| Crystal | Space group | Method | Electron mobility at 300 K (mean over directions) [cm²/(V s)] | Electron mobility at 300 K (in the basal plane) [cm²/(V s)] | Electron mobility at 300 K (along c) [cm²/(V s)] | Hole mobility at 300 K (mean over directions) [cm²/(V s)] | Hole mobility at 300 K (in the basal plane) [cm²/(V s)] | Hole mobility at 300 K (along c) [cm²/(V s)] |
|---|---|---|---|---|---|---|---|---|
| AlScCO | P63mc, #186 | PBEsol on HSE06 bands with spin–orbit coupling | 104.0 | 137.1 | 37.79 | 59.89 | 80.16 | 19.35 |